{"formula": "CsCr₅Te₈", "sg": "No. 12", "xc": "r2SCAN", "net moment [μB/formula unit]": 15.00}
{"formula": "Cu3Au-type PtNi₃", "xc": "r2SCAN", "net moment [μB/formula unit]": 2.85}
{"formula": "Mg₄ZnSe₅", "sg": "No. 36", "xc": "r2SCAN+rVV10", "net moment [μB/formula unit]": 0.00}
{"formula": "ReO₃", "sg": "No. 47", "xc": "r2SCAN", "net moment [μB/formula unit]": 0.00}